Computed values

Q: What does revPBE give for Co₃CeB₂ (P6/mmm)?
A: The net magnetic moment is 0.00 μB/formula unit.

Q: What does HSE06 give for V2Te3 (R-3) (remark: another spin order may be lower)?
A: The net magnetic moment is 4.18 μB/formula unit.

Task: estimate the r2SCANh result for A15 GaCr₃ (remark: in its own antiferromagnetic order).
Answer: net magnetic moment 0.00 μB/formula unit

Q: What does HSEsol give for ZnGeO₃ (C2/c)?
A: The net magnetic moment is 0.00 μB/formula unit.